formula & space group & measured & theory & result \\
\hline
La2Os2I & P63/mmc & - & r²SCAN+rVV10 & maximum on-site magnetic moment 0.02 Bohr magnetons; saturation magnetization 0.01 T; unsigned degree of spin polarisation at E$_F$ 2 % \\
β-Cu$_2$BaS$_2$ & - & Cu2BaS2 (α, Pnma): band gap = 2.3 eV & PBE0 & calculated electronic band gap 2.0 eV \\